First-principles data

compound; space group; case; theory; remark; electron effective mass m* [mₑ]
Cd4 Pb1 S3 Se2; Imm2; -; r²SCAN; -; 0.61
Br6 Ti1 Tl2; C2/m; -; PBEsol; -; 1.53
C4H4AlI3N2; P-1; fixed C4H4GaI3N2 cell; optPBE-vdW; doubtful; 4.76
Cs2Li2SeTe; P4mm; -; r²SCAN; doubtful: two programs disagree under PBEsol; 0.63